Computed values

Task: estimate the DFT (r2SCAN) result for Ca2AgGa [No. 38].
Answer: shear modulus 14.1 GPa, Young's modulus 37.7 GPa, Poisson ratio 0.33, density 4.06 g/cm³, hydrostatic bulk modulus 36.0 GPa and universal anisotropy index 1.2

Task: estimate the DFT (r2SCAN) result for CaSO4 [I41/amd].
Answer: shear modulus 34.8 GPa, Young's modulus 91.3 GPa, Poisson ratio 0.31, density 3.05 g/cm³, hydrostatic bulk modulus 77.7 GPa and universal anisotropy index 5.4
In the lab, CaSO4 (anhydrite, Cmcm) shows a shear modulus of 33.6 GPa, a Young's modulus of 79 GPa, a Poisson's ratio of 0.27 (isotropic polycrystal average), a density of 2.98 g/cm³ (from specific gravity) and a bulk modulus of 54 GPa.

Q: What does DFT (r2SCAN) give for SrYNi2As2 [No. 164]?
A: The shear modulus is 48.4 GPa, the Young's modulus is 124 GPa, the Poisson ratio is 0.28, the density is 6.21 g/cm³, the hydrostatic bulk modulus is 89.7 GPa and the universal anisotropy index is 0.18.

Q: What does DFT (r2SCAN) give for Al2GeSe [No. 122]?
A: The shear modulus is 36 GPa and the Young's modulus is 90 GPa.